Computed values

r²SCAN+rVV10 predicts that Rb3Ce3ZrS8 (R-3m) has an E_f of -2.06 eV per atom.

PET-MAD-S 1.6 (machine-learned potential) predicts that TiNbW2C3 (titanium niobium tungsten carbide) (No. 10) (superlattice, 2/2 stacking) has an E_f of -0.51 eV per atom.

r2SCAN meta-GGA gives zinc-blende CoN (remark: doubtful) an E_f of 0.12 eV per atom.

r2SCAN meta-GGA predicts that CoAl3 intermetallic (No. 136) has an E_f of -0.33 eV per atom. In the lab, CoAl3 (phase not stated) shows a formation enthalpy of -36.4 kcal/mol (298 K).

DFT-LDA gives LaAuGa intermetallic (No. 194) (remark: doubtful: it includes the strain energy of another functional's geometry) an E_f of -0.78 eV per atom.

r2SCAN meta-GGA gives FeCoGa intermetallic (No. 164) an E_f of -0.14 eV per atom.

HSEsol predicts that ordered In0.8Ga0.2As (No. 82) has an E_f of -0.36 eV per atom.

GGA-PBEsol predicts that SrCa4S5 (C2/m) has an E_f of -2.21 eV per atom.